{"formula": "cubic ordered Ga0.25Al0.75P", "sg": "P-43m", "xc": "ensemble Monte Carlo (on r2SCAN's valleys corrected by HSE06)", "relative decrease in electron velocity between the peak-velocity field and twice that field [%]": 18, "peak drift velocity v_p of electrons [10⁷ cm/s]": 1.41, "electric field to reach 90% of the maximum electron drift velocity [kV/cm]": 83, "μ_e along the field (Monte Carlo) [cm2/V·s]": 470, "average electron energy at 100 kV/cm [eV]": 0.173, "mean electron velocity over the first 50 nm of travel (E = 100 kV/cm) [10⁷ cm/s]": 1.31}